First-principles data

When IrAs3O9 in P-1, no. 2 is calculated with DFT (r2SCAN), the calculated band gap is 1.4 eV. When Ti2PdS4 in Fd-3m, no. 227 is calculated with hybrid DFT (HSE06), the calculated band gap is 0.0 eV. We ran HSEsol+SOC on SnZnCu2Se3Te in Cm, no. 8 (-2.4% biaxial strain in the (001) plane) (remark: doubtful) and found that its calculated band gap is 0.4 eV. When L12 AuPd3 in Pm-3m, no. 221 is calculated with DFT (r2SCAN), the calculated band gap is 0.0 eV. We ran HSE06+D3(BJ) on Mo2WS5Te in P3m1, no. 156 and found that its calculated band gap is 0.4 eV. We ran hybrid DFT (HSE06) on GaCdCuS3 in Cm, no. 8 and found that its calculated band gap is 1.5 eV. When V6C3N in R3 (on the lattice of Ta6C3N) is calculated with DFT (r2SCAN), the calculated band gap is 0.0 eV. When LuBa2PO6 in Fm-3m, no. 225 (on the lattice of Ba2LuSbO6) is calculated with hybrid DFT (HSE06), the calculated band gap is 4.4 eV.